First-principles data

Calculations on strontium zirconate (SrZrO3) (R-3c, No. 167) with r²SCAN+D3(BJ) yield a frequency of the lowest Γ-point optical mode (negative values denote imaginary frequencies) of -41.11 cm-1, a relative permittivity εr (electronic contribution, averaged over directions) of 4.239, a mean long-wavelength refractive index of 2.059 and a ne − no of -0.030.
Calculations on Mn2STe (Pmn21) (at 1.5 GPa) with PBEsol yield a frequency of the lowest Γ-point optical mode (negative values denote imaginary frequencies) of 37.92 cm-1.
With r2SCAN, we obtain for InGa4N3As2 (R3m) a frequency of the lowest Γ-point optical mode (negative values denote imaginary frequencies) of 41.64 cm-1.
Calculations on CaLiLuIn (F-43m, No. 216) with SevenNet-l3i5 (machine-learned potential) yield a frequency of the lowest Γ-point optical mode (negative values denote imaginary frequencies) of 73.52 cm-1.
With PET-OMat-S (machine-learned potential), we obtain for CaMg2Ag3 (P4/mmm, No. 123) a frequency of the lowest Γ-point optical mode (negative values denote imaginary frequencies) of 65.46 cm-1.
Calculations on Na4BeAs2 (R-3m) with PBEsol yield a frequency of the lowest Γ-point optical mode (negative values denote imaginary frequencies) of 40.60 cm-1.
Calculations on ZrCoNiSi2 (I-4m2, No. 119) (uniaxial strain ∥ [001]: +1%) with PET-OMat-S (machine-learned potential) yield a frequency of the lowest Γ-point optical mode (negative values denote imaginary frequencies) of 159.6 cm-1.
Calculations on Ba2P (Pnnm, No. 58) with r2SCAN yield a frequency of the lowest Γ-point optical mode (negative values denote imaginary frequencies) of 19.18 cm-1.
With PET-MAD-S 1.6+D3(BJ) (machine-learned potential), we obtain for BeCdSi2As4 (I-4) a frequency of the lowest Γ-point optical mode (negative values denote imaginary frequencies) of 78.39 cm-1, a lattice thermal conductivity at 300 K, averaged over x, y and z of 18.80 W/m-K, a κph(300 K) perpendicular to the c axis of 20.42 W/m-K, a c-axis phonon thermal conductivity κph at T = 300 K of 15.56 W/m-K and a mean κ_lat of the monoisotopic crystal at T = 300 K of 19.42 W/m-K.
With PBEsol+U, we obtain for LaLuCu2O2S2 (P4mm) a frequency of the lowest Γ-point optical mode (negative values denote imaginary frequencies) of 51.05 cm-1, a relative permittivity εr (electronic contribution, averaged over directions) of 6.905 and a mean long-wavelength refractive index of 2.628.
With PET-MAD-S 1.6 (machine-learned potential), we obtain for hexagonal diamond silicon (P6_3/mmc, No. 194) (uniaxial strain ∥ [0001]: +0.5%) a frequency of the lowest Γ-point optical mode (negative values denote imaginary frequencies) of 120.6 cm-1, a lattice thermal conductivity at 300 K, averaged over x, y and z of 129.8 W/m-K, a κph(300 K) perpendicular to the c axis of 129.9 W/m-K, a c-axis phonon thermal conductivity κph at T = 300 K of 129.7 W/m-K and a mean κ_lat of the monoisotopic crystal at T = 300 K of 139.4 W/m-K. In the lab, unstrained Si (diamond cubic, Fd-3m) shows a thermal conductivity of 150 W/(m K) (300 K). In the lab, unstrained Si (diamond, Fd-3m) shows a thermal conductivity of 1.5 W/(cm K) and a thermal conductivity of 1.57 W/(cm K), or 157 W/(m K).
Calculations on Au2Zn3Ga3 (R32, No. 155) with PBEsol yield a frequency of the lowest Γ-point optical mode (negative values denote imaginary frequencies) of 54.76 cm-1.
With SevenNet-0 (machine-learned potential), we obtain for Pd5Ni (P4/mmm, No. 123) a frequency of the lowest Γ-point optical mode (negative values denote imaginary frequencies) of 67.31 cm-1.
Calculations on Sr2CAs2ClBr (Cm, No. 8) (uniaxial strain ∥ [010]: -1.5%) with r2SCAN yield a frequency of the lowest Γ-point optical mode (negative values denote imaginary frequencies) of 39.27 cm-1.
With MACE-MPA-0 (machine-learned potential), we obtain for HfTi4Mn (C2/m, No. 12) (biaxially strained by -3.6% in the (001) plane) a frequency of the lowest Γ-point optical mode (negative values denote imaginary frequencies) of 94.24 cm-1.
With PET-OMat-S (machine-learned potential), we obtain for Li2MgBeN2 (R3m) a frequency of the lowest Γ-point optical mode (negative values denote imaginary frequencies) of 231.1 cm-1.
Calculations on In3Ga2As2Sb3 (R3m, No. 160) with PBEsol yield a frequency of the lowest Γ-point optical mode (negative values denote imaginary frequencies) of 27.19 cm-1.
Calculations on ZnWN2 (P6_3/mmc, No. 194) with SevenNet-l3i5 (machine-learned potential) yield a frequency of the lowest Γ-point optical mode (negative values denote imaginary frequencies) of -29.81 cm-1.
With revPBE0, we obtain for Rb2NaKH4 (Cmmm, No. 65) a frequency of the lowest Γ-point optical mode (negative values denote imaginary frequencies) of -97.36 cm-1.
With SevenNet-0 (machine-learned potential), we obtain for Ta2Nb5 (C2/m, No. 12) a frequency of the lowest Γ-point optical mode (negative values denote imaginary frequencies) of 75.63 cm-1.
With r²SCAN+D4, we obtain for Li2BaSiS4 (I-42m) a frequency of the lowest Γ-point optical mode (negative values denote imaginary frequencies) of 95.67 cm-1, a relative permittivity εr (electronic contribution, averaged over directions) of 4.302, a mean long-wavelength refractive index of 2.074 and a ne − no of 0.016.
Calculations on Ag2GaAlO4 (I-4) with PET-OMat-S+D3(BJ) (machine-learned potential) yield a frequency of the lowest Γ-point optical mode (negative values denote imaginary frequencies) of 59.65 cm-1.
Calculations on BaPbTe2 (R3m, No. 160) with PET-MAD-S 1.6 (machine-learned potential) yield a frequency of the lowest Γ-point optical mode (negative values denote imaginary frequencies) of 42.44 cm-1, a lattice thermal conductivity at 300 K, averaged over x, y and z of 0.875 W/m-K, a κph(300 K) perpendicular to the c axis of 0.847 W/m-K, a c-axis phonon thermal conductivity κph at T = 300 K of 0.931 W/m-K and a mean κ_lat of the monoisotopic crystal at T = 300 K of 0.877 W/m-K.
Calculations on SrAgZnAl2 (Imm2, No. 44) with PBEsol yield a frequency of the lowest Γ-point optical mode (negative values denote imaginary frequencies) of 72.24 cm-1, an e-ph coupling constant of 0.499 and an electron mean free path (EMFP) at 300 K of 6.602 nm.
With SevenNet-l3i5 (machine-learned potential), we obtain for vanadium disilicide (VSi2) (Fddd, No. 70) a frequency of the lowest Γ-point optical mode (negative values denote imaginary frequencies) of 158.2 cm-1.
With MACE-MPA-0 (machine-learned potential), we obtain for Ti2AlN MAX phase (uniaxial strain ∥ [1-100]: +1%) a frequency of the lowest Γ-point optical mode (negative values denote imaginary frequencies) of 101.1 cm-1.
Calculations on Mn7Fe (I4/mmm) with SevenNet-0 (machine-learned potential) yield a frequency of the lowest Γ-point optical mode (negative values denote imaginary frequencies) of 74.08 cm-1.
With PBEsol, we obtain for GeSiO4 (P21/c) a frequency of the lowest Γ-point optical mode (negative values denote imaginary frequencies) of 185.1 cm-1, a lattice thermal conductivity at 300 K, averaged over x, y and z of 32.32 W/m-K and a mean κ_lat of the monoisotopic crystal at T = 300 K of 33.77 W/m-K.
With PBEsol, we obtain for AgSn4 (Ccce) a frequency of the lowest Γ-point optical mode (negative values denote imaginary frequencies) of 19.46 cm-1.
With PBEsol, we obtain for wolframite-type indium vanadate (P2/c, No. 13) a frequency of the lowest Γ-point optical mode (negative values denote imaginary frequencies) of 87.94 cm-1, a lattice thermal conductivity at 300 K, averaged over x, y and z of 4.577 W/m-K and a mean κ_lat of the monoisotopic crystal at T = 300 K of 4.580 W/m-K.
Calculations on In2Ga2P3Sb (Cmm2) with r2SCAN yield a frequency of the lowest Γ-point optical mode (negative values denote imaginary frequencies) of 62.08 cm-1, a lattice thermal conductivity at 300 K, averaged over x, y and z of 21.16 W/m-K and a mean κ_lat of the monoisotopic crystal at T = 300 K of 21.52 W/m-K.
With PET-OMAD-S (machine-learned potential), we obtain for In4AlPBi4 (I-4m2, No. 119) (remark: metallic, and in good metals electrons carry most of the heat; the lattice part leaves out scattering by electrons, so may be too high) a frequency of the lowest Γ-point optical mode (negative values denote imaginary frequencies) of 26.06 cm-1, a lattice thermal conductivity at 300 K, averaged over x, y and z of 2.086 W/m-K, a κph(300 K) perpendicular to the c axis of 2.363 W/m-K and a mean κ_lat of the monoisotopic crystal at T = 300 K of 2.086 W/m-K.